DFT results

r2SCAN meta-GGA gives MgSc$_2$In [Fm$\bar{3}$m] a cell volume V of 357.9 Å³ and a number of atoms in the cell of 16. r2SCAN meta-GGA predicts that TlSbF6 [R-3] (remark: doubtful: two programs disagree under PBEsol) has a cell volume V (hexagonal axes, Z = 3) of 387.4 Å³. r2SCAN meta-GGA gives Y$_{12}$Ru$_2$Cu$_2$Ag$_3$ [Immm] a cell volume V of 977.0 Å³ and a number of atoms in the cell of 38. GGA-PBE predicts that PrCr$_4$Fe$_6$Si$_2$ [C2/m] has a cell volume V (26 atoms) of 341.1 Å³. r2SCAN meta-GGA gives AgInTe [P4/nmm] a cell volume V (6 atoms) of 173.6 Å³. GGA-PBEsol gives Zr$_3$SnO$_8$ [Pm$\bar{3}$m] a cell volume V of 130.7 Å³, a number of atoms in the cell of 12 and a volume per atom of 10.89 Å³. GGA-PBE gives body-centered cubic W a cell volume V (2 atoms) of 32.24 Å³. rev-vdW-DF2 gives HoSCl [Pmmn] a cell volume V of 157.0 Å³, a number of atoms in the cell of 6 and a volume per atom of 26.17 Å³. r2SCAN meta-GGA predicts that YPd$_5$Ag$_2$Hg$_2$ [Cmmm] has a cell volume V of 351.8 Å³ and a number of formula units Z of 2. r2SCAN meta-GGA gives anti-Ruddlesden-Popper Sr4P2O [I4/mmm] a cell volume V (14 atoms) of 369.2 Å³ and a volume per atom of 26.37 Å³. GGA-PBEsol predicts that Ba$_2$LaTaO$_6$ [R$\bar{3}$] has a cell volume V (hexagonal axes, 30 atoms) of 475.6 Å³. r2SCAN meta-GGA gives LaFe$_2$GeP [I4mm] a cell volume V of 173.5 Å³ and a number of formula units Z of 2. r2SCAN meta-GGA predicts that MgCdZn$_4$O$_6$ [Cm] has a cell volume V (Z = 2) of 300.8 Å³. GFN1-xTB (tight binding) gives SnGe$_8$C [R3m] a cell volume V (hexagonal axes, 30 atoms) of 680.8 Å³ and a volume per atom of 22.69 Å³. r2SCAN+U predicts that Fe$_3$O$_5$ [C2/c] has a cell volume V (32 atoms) of 330.6 Å³ and a volume per atom of 10.33 Å³. GGA-PBEsol gives Rh [Fm-3m] a cell volume V of 54.00 Å³ and a number of atoms in the cell of 4. PBE+D3(BJ) predicts that NaBiO$_2$ [C2/c] has a cell volume V of 242.0 Å³, a number of formula units Z of 4 and a volume per atom of 15.12 Å³. r2SCAN+SOC predicts that NbVAl$_6$ [P4/mmm] has a cell volume V (Z = 1) of 120.9 Å³ and a volume per atom of 15.12 Å³. r2SCAN+rVV10 gives NiMnF6 [R-3] a cell volume V (hexagonal axes) of 259.2 Å³ and a number of formula units Z of 3. r2SCAN meta-GGA predicts that Zr$_2$CBi [P6$_3$/mmc] has a cell volume V of 150.6 Å³, a number of atoms in the cell of 8 and a volume per atom of 18.82 Å³. r2SCAN meta-GGA predicts that Re$_3$Rh [P6$_3$/mmc] has a cell volume V of 115.0 Å³ and a number of atoms in the cell of 8. rev-vdW-DF2 gives CuFeCl$_4$ [C2/m] a cell volume V (Z = 2) of 249.3 Å³. r2SCAN+rVV10 gives Al$_2$Te$_5$ [C2/m] a cell volume V (14 atoms) of 469.3 Å³. r2SCAN meta-GGA predicts that TiCoAl [Pnma] has a cell volume V (12 atoms) of 164.8 Å³ and a volume per atom of 13.73 Å³. GGA-PBEsol gives VZrC$_2$ [R$\bar{3}$m] a cell volume V (hexagonal axes) of 127.6 Å³ and a number of formula units Z of 3. r2SCAN meta-GGA predicts that CaCu$_2$Co$_2$AuGe$_2$O$_{12}$ [Pnnn] has a cell volume V (40 atoms) of 379.6 Å³ and a volume per atom of 9.490 Å³. GGA-PBEsol gives SnGe$_3$ [P$\bar{4}$m2] a cell volume V of 102.5 Å³ and a number of formula units Z of 1. r2SCAN meta-GGA predicts that LuBiO$_3$ [R3c] has a cell volume V (hexagonal axes, 30 atoms) of 457.4 Å³. r2SCAN meta-GGA predicts that Li$_2$CaSiS$_4$ [I$\bar{4}$2m] has a cell volume V of 309.4 Å³ and a number of formula units Z of 2. r2SCAN meta-GGA predicts that SnGe$_4$C [P3m1] has a cell volume V (6 atoms) of 126.7 Å³. revPBE0 predicts that Ag$_2$CuAsO$_4$ [I$\bar{4}$] has a cell volume V (16 atoms) of 237.0 Å³. r2SCAN+rVV10 gives Ni5Be3Bi2 [P4/nmm] a cell volume V of 274.0 Å³ and a number of atoms in the cell of 20.